Simulation summary

We ran r²SCAN + spin-orbit coupling on ZnNi9Zr2 (P4/mmm) and found that its spin magnetisation is 0.10 T. We ran r²SCAN + spin-orbit coupling on orthorhombic CuTa2O6 (Pmmm) and found that its spin magnetisation is 0.05 T.